DFT results

r2SCAN+rVV10 with HSE06 band edges gives the Hf(0001)–monolayer phosphorene interface (remark: the sheet didn't stay whole; this method failed a lab check: a barrier's change between two contacts, against spectra) an electron injection barrier of 0.80 eV and a hole injection barrier of 0.717 eV.
r²SCAN predicts that NbRuPtZn (space group I-4m2) has a reflectance dip wavelength of 600 nm and a dip reflectivity R_dip of 55 %.
r2SCAN+U predicts that Cu3SiO4 (space group Cmme) has an atomic volume of 12.6 Å3/atom.
r2SCAN+rVV10 shifted to the HSE06 gap gives C6H8Cl2N4S2 (space group P21/c) a long-wavelength refractive index of 1.91, an optical dielectric constant of 3.64, a 589 nm refractive index of 1.98, a long-wavelength birefringence of 0.383, a Δn at 589 nm of 0.458 and a constringence of 15.
HSE06+D3 gives PtHf11S24 (space group P-31m) a theoretical density of 6.44 g cm⁻³ and an energy above the lowest-energy combination of other phases of 29 meV/atom.
HSE06+D3(BJ) predicts that WMo2S2Se4 (space group Cm) has a calculated VBM–CBM gap of 1.48 eV.
r²SCAN gives CaCu2F8 (space group I422) an electron polaron coupling constant α of 6.61, a Fröhlich polaron coupling constant for holes of 8.07 and a mean longitudinal optical phonon energy of 44 meV.
r2SCAN+rVV10 predicts that amorphous Te85.71Ge14.29 (remark: a learned potential made the glass; this method failed its lab check; its conductivities tend to be low) has an Allen–Feldman κ at 100 K of 0.125 W m-1 K-1, an Allen–Feldman κ at 150 K of 0.128 W m-1 K-1, an Allen–Feldman κ at 200 K of 0.130 W m-1 K-1, an Allen–Feldman κ at 250 K of 0.130 W m-1 K-1, an Allen–Feldman κ at 400 K of 0.131 W m-1 K-1 and an Allen–Feldman κ at 500 K of 0.131 W m-1 K-1.
r²SCAN gives amorphous Fe56Ni20Nb16Co8 (at.%) (remark: a learned potential made the glass; some cells are partly ordered) a specific heat capacity in the harmonic approximation at 100 K of 0.229 kJ/(kg K), a specific heat capacity in the harmonic approximation at 150 K of 0.302 kJ/(kg K), a specific heat capacity in the harmonic approximation at 200 K of 0.339 kJ/(kg K), a specific heat capacity in the harmonic approximation at 250 K of 0.358 kJ/(kg K), a specific heat capacity in the harmonic approximation at 300 K of 0.370 kJ/(kg K) and a specific heat capacity in the harmonic approximation at 400 K of 0.382 kJ/(kg K).
r²SCAN gives Y4RhGa3 (space group Pmm2) a bulk modulus K of 75 GPa.
optB88-vdW gives TaW3Se6Te2 (space group P-6m2) a density of states N(E) averaged over approximately EF ± 0.4 eV of 0.223 states/eV per atom.
r2SCAN with HSE06 band edges predicts that vanadium-site Mo (Mo_V) in Mg2VN3 (space group Cmc2_1) (in the growth environment that most promotes this defect) (remark: further charges may be stable) has a formation energy at the VBM for charge state +1 of -1.42 eV and a formation energy at the VBM for charge state 0 of 1.00 eV.